formula	space group	case	functional	result
Ba2ZnP2	Ibam, #72	-	Boltzmann equation in r2SCAN+rVV10	share of the lattice thermal conductivity that is tunnelling between modes at 300 K by the Boltzmann equation in r2SCAN 5.51 %; ratio of the best direction's lattice thermal conductivity to the worst's at 300 K by the Boltzmann equation in r2SCAN 1.53; lattice thermal conductivity in its worst direction at 300 K by the Boltzmann equation in r2SCAN 1.73 W/(m K); mean width of the phonons, as a share of their frequency, at 300 K by the Boltzmann equation in r2SCAN 2.61 %; mean lattice thermal conductivity in r2SCAN with dispersion forces at 300 K 2.19 W/(m K)
Ce2PuN4	Pbam, #55	-	DFT-r2SCAN	mean Bader basin volume (Ce) 17.0 Å³; mean Bader basin volume (Pu) 16.3 Å³; mean Bader basin volume (N) 14.0 Å³
MnCu	P4/mmm, #123	-	DFT-r2SCAN	density 7.60 g/cm³; energy above competing phases 29 meV/atom; cohesive energy 3.62 eV/atom; states at Fermi level 0.36 per eV per atom
LaMn7O12	Im-3, #204	pressurized to 6 GPa	DFT-PBEsol	calculated band gap 0.00 eV
Ce6Mg23P	Fm-3m	-	DFT-r2SCAN	absorption of a small sphere in water (400 to 700 nm) 17 μm²/μm³; absorption of a small sphere in water (700 to 1350 nm) 4.1 μm²/μm³
CaYIrRh3	R3m	+3.6% shear strain between [0001] and [1-100]	CHGNet 0.3.0 (machine-learned potential)	energy relative to the unstrained cell 2.900 meV/atom; shear stress 1.423 GPa
Sr2NiRhO5	Cc, #9	-	r2SCAN+U	electrons per atom (filled shells, Ni 3d) 8.1; band centre from the valence band top (filled shells, Ni 3d) -3.76 eV; electrons per atom (filled shells, Rh 4d) 7.1; band centre from the valence band top (filled shells, Rh 4d) -2.98 eV; electrons per atom (filled shells, O 2p) 5.1; band centre from the valence band top (filled shells, O 2p) -2.97 eV
YSc2AgC	P4/mmm, #123	-	DFT-r2SCAN	field gradient Vzz (Y) -18.0 ×10²¹ V/m²; field gradient's asymmetry (Y) 0.00; field gradient Vzz (Sc) -12.7 ×10²¹ V/m²; field gradient's asymmetry (Sc) 0.03; quadrupole coupling size (Sc) 67.8 MHz; highest NQR line (Sc) 14.5 MHz
KTlCl4	I41/a	-	PBEsol+D3(BJ)	calculated band gap 2.26 eV
KGaBr3	P21/m, #11	-	r2SCAN+rVV10	energy above hull 31 meV/atom; cohesive energy 3.01 eV/atom; density 3.18 g/cm³
NaAuF4	I4/mcm	electrons	HSE06 + SOC	highest power factor over relaxation time (300 K) 23 ×10¹⁰ W/(m K² s); highest power factor over relaxation time (600 K) 35 ×10¹⁰ W/(m K² s); highest power factor over relaxation time (900 K) 36 ×10¹⁰ W/(m K² s)
SO2ClF	Pca21, #29	-	DFT-HSE06	calculated band gap 6.74 eV